crystal & space group & system & theory & result \\
\hline
Mg2WTe2Cl4 & P3m1 & - & r2SCAN+rVV10 with independent particles and HSE06's gap & IPA optical dielectric constant 6.90; spread in the absorption edge across light polarizations 1.28 eV; photovoltaic efficiency limit for an absorber thickness of 500 nm 33.5 %; α at λ = 589 nm 5.78 per μm \\
trigonal LiInP$_2$Se$_6$ & P$\bar{3}$1c & - & r2SCAN+rVV10 with independent particles and HSE06's gap & IPA optical dielectric constant 7.28; spread in the absorption edge across light polarizations 0.33 eV; photovoltaic efficiency limit for an absorber thickness of 500 nm 9.1 %; α at λ = 589 nm 0.00 per μm \\
trigonal strontium calcium magnesium nitride SrCa$_2$Mg$_6$N$_6$ & P$\bar{3}$1m & - & r2SCAN with independent particles and HSE06's gap & IPA optical dielectric constant 4.91; Abbe number (ν$_d$) 13.6; spread in the absorption edge across light polarizations 0.06 eV; photovoltaic efficiency limit for an absorber thickness of 500 nm 3.1 %; α at λ = 589 nm 0.00 per μm \\
Hg8Sb3O4F15 & P-1 & - & r2SCAN with independent particles and HSE06's gap & IPA optical dielectric constant 3.48; spread in the absorption edge across light polarizations 1.13 eV; photovoltaic efficiency limit for an absorber thickness of 500 nm 5.8 %; α at λ = 589 nm 0.00 per μm \\
rhombohedral rubidium sodium barium phosphide Rb$_2$Na$_2$BaP$_2$ & R$\bar{3}$m & - & r2SCAN+rVV10 with independent particles and HSE06's gap & IPA optical dielectric constant 6.75; spread in the absorption edge across light polarizations 0.05 eV; α at λ = 589 nm 27.76 per μm \\
CaCdO2 & P4/mmm & - & an independent-particle absorption spectrum (r2SCAN, shifted to HSE06's gap) & IPA optical dielectric constant 4.21; long-wavelength birefringence in the independent-particle approximation 0.006; static refractive index in the independent-particle approximation 2.05; spread in the absorption edge across light polarizations 0.10 eV; calculated optical absorption edge minus bandgap 1.05 eV \\
orthorhombic lutetium actinium sulfide LuAcS$_3$ & Pnma & - & an independent-particle absorption spectrum (r2SCAN, shifted to HSE06's gap) & IPA optical dielectric constant 6.36; long-wavelength birefringence in the independent-particle approximation 0.039; static refractive index in the independent-particle approximation 2.52; spread in the absorption edge across light polarizations 0.18 eV; calculated optical absorption edge minus bandgap 1.47 eV \\
orthorhombic lithium magnesium technetium nitride LiMg$_2$TcN$_4$ & Cmc2$_1$ & - & r2SCAN with independent particles and HSE06's gap & IPA optical dielectric constant 5.82; Abbe number (ν$_d$) 10.8; spread in the absorption edge across light polarizations 0.14 eV; α at λ = 589 nm 0.00 per μm \\
tetragonal TiSnOF$_4$ & P4 & - & r2SCAN with independent particles and HSE06's gap & IPA optical dielectric constant 3.12; Abbe number (ν$_d$) 29.1; spread in the absorption edge across light polarizations 0.03 eV; photovoltaic efficiency limit for an absorber thickness of 500 nm 0.0 %; α at λ = 589 nm 0.00 per μm \\
monoclinic germanium phosphide & - & - & r2SCAN+rVV10 with independent particles and G0W0's gap & IPA optical dielectric constant 11.22; spread in the absorption edge across light polarizations 0.26 eV; photovoltaic efficiency limit for an absorber thickness of 500 nm 20.6 %; α at λ = 1064 nm 0.00 per μm \\
rhombohedral barium hafnium tin oxide BaHf$_2$SnO$_6$ & R3m & - & r2SCAN with independent particles and HSE06's gap & IPA optical dielectric constant 4.60; Abbe number (ν$_d$) 26.2; spread in the absorption edge across light polarizations 0.00 eV; α at λ = 589 nm 0.00 per μm \\
tetragonal potassium sodium gold hydride KNaAu$_2$H$_6$ & I$\bar{4}$m2 & - & an independent-particle absorption spectrum (r2SCAN, shifted to HSE06's gap) & IPA optical dielectric constant 8.27; long-wavelength birefringence in the independent-particle approximation 0.726; static refractive index in the independent-particle approximation 2.88; spread in the absorption edge across light polarizations 0.75 eV; calculated optical absorption edge minus bandgap 0.05 eV \\
trigonal Mg$_2$MoTe$_2$Cl$_4$ & P3m1 & - & r2SCAN+rVV10 with independent particles and HSE06's gap & IPA optical dielectric constant 7.14; spread in the absorption edge across light polarizations 1.06 eV; photovoltaic efficiency limit for an absorber thickness of 500 nm 33.5 %; α at λ = 589 nm 13.62 per μm \\
tetragonal Cs$_2$CdI$_2$Cl$_2$ & I4/mmm & gap: HSE06, wavelength: 589, thickness: 500 & r2SCAN+rVV10 with independent particles and HSE06's gap & IPA optical dielectric constant 3.40 \\